{"compound": "K3Ni2O4", "space_group": "P21/m", "method": "r2SCAN+U", "formation energy [eV per atom]": -1.33}
{"compound": "Fe8GaGe2", "space_group": "Immm", "method": "DFT-r2SCAN", "volume [Å³ per atom]": 12.8}